First-principles data

VAsO3 in Pnma by r2SCAN+U -> ρ_calc 5.31 g/cm^3, E_compound − E_competing phases 106 meV per atom
trirutile Ta2VO6 by DFT (r2SCAN) -> ρ_calc 8.15 g/cm^3, E_compound − E_competing phases -46 meV per atom, E_coh 7.15 eV per atom